Simulation summary

## amorphous Si78Zr22 oxynitride with 55% N
r2SCAN+rVV10 results
remark: a learned potential made the glass
harmonic heat capacity (500 K): 0.782 J/(g K)
harmonic heat capacity (600 K): 0.832 J/(g K)

## amorphous Ge29As22Sb19Te30
r2SCAN+rVV10 results
remark: a learned potential made the glass
harmonic heat capacity (500 K): 0.249 J/(g K)
harmonic heat capacity (600 K): 0.250 J/(g K)

## a-Si$_{0.24}$As$_{0.3}$Te$_{0.26}$Se$_{0.2}$
r2SCAN+rVV10 results
remark: a learned potential made the glass
harmonic heat capacity (500 K): 0.309 J/(g K)
harmonic heat capacity (600 K): 0.312 J/(g K)

## amorphous Hf57Sc43 oxide
r2SCAN+rVV10 results
remark: a learned potential made the glass
harmonic heat capacity (500 K): 0.416 J/(g K)
harmonic heat capacity (600 K): 0.430 J/(g K)

## a-Ge$_{0.08}$Te$_{0.78}$Se$_{0.14}$
r2SCAN+rVV10 results
remark: a learned potential made the glass
harmonic heat capacity (500 K): 0.212 J/(g K)
harmonic heat capacity (600 K): 0.213 J/(g K)

## a-Ge$_{0.22}$Sb$_{0.18}$Se$_{0.6}$
r2SCAN+rVV10 results
remark: a learned potential made the glass
harmonic heat capacity (500 K): 0.287 J/(g K)
harmonic heat capacity (600 K): 0.289 J/(g K)

## non-crystalline 60.9ZrO2·14.9La2O3·13.8TiO2·10.3SiO2
r2SCAN+rVV10 results
remark: a learned potential made the glass
harmonic heat capacity (500 K): 0.521 J/(g K)
harmonic heat capacity (600 K): 0.539 J/(g K)

## a-Zr$_{0.35}$La$_{0.13}$Te$_{0.52}$O$_{1.935}$
r2SCAN+rVV10 results
remark: a learned potential made the glass
harmonic heat capacity (500 K): 0.449 J/(g K)
harmonic heat capacity (600 K): 0.462 J/(g K)

## amorphous Fe$_{0.44}$Co$_{0.37}$Nb$_{0.12}$Si$_{0.07}$ alloy
DFT-r2SCAN results
remark: a learned potential made the glass; some cells are partly ordered
harmonic heat capacity (500 K): 0.406 J/(g K)
harmonic heat capacity (600 K): 0.410 J/(g K)

## a-Ta$_{0.42}$Hf$_{0.3}$Sr$_{0.15}$Zr$_{0.13}$O$_{2.06}$
r2SCAN+rVV10 results
remark: a learned potential made the glass
harmonic heat capacity (100 K): 0.136 J/(g K)
harmonic heat capacity (150 K): 0.198 J/(g K)
harmonic heat capacity (200 K): 0.245 J/(g K)
harmonic heat capacity (250 K): 0.281 J/(g K)
harmonic heat capacity (300 K): 0.308 J/(g K)
harmonic heat capacity (400 K): 0.342 J/(g K)

## a-Hf$_{0.73}$Lu$_{0.16}$Al$_{0.11}$O$_{1.865}$
r2SCAN+rVV10 results
remark: a learned potential made the glass
harmonic heat capacity (100 K): 0.120 J/(g K)
harmonic heat capacity (150 K): 0.177 J/(g K)
harmonic heat capacity (200 K): 0.222 J/(g K)
harmonic heat capacity (250 K): 0.257 J/(g K)
harmonic heat capacity (300 K): 0.282 J/(g K)
harmonic heat capacity (400 K): 0.315 J/(g K)

## amorphous W62N38
DFT-r2SCAN results
remark: a learned potential made the glass
harmonic heat capacity (100 K): 0.0963 J/(g K)
harmonic heat capacity (150 K): 0.125 J/(g K)
harmonic heat capacity (200 K): 0.145 J/(g K)
harmonic heat capacity (250 K): 0.160 J/(g K)
harmonic heat capacity (300 K): 0.170 J/(g K)
harmonic heat capacity (400 K): 0.184 J/(g K)